Calculated properties

Calculations on Nb<sub>4</sub>C<sub>3</sub>O<sub>2</sub> in C2/m with DFT (r2SCAN) yield a spread of the superconducting gap over the Fermi surface in r2SCAN of 44 %, a coherence length without defects in r2SCAN of 92 nm, a London penetration depth without defects in r2SCAN of 70 nm, a product of λ and the phonons' mean square energy in r2SCAN of 966 meV² and a logarithmic mean energy of the phonons that couple in r2SCAN of 29.8 meV.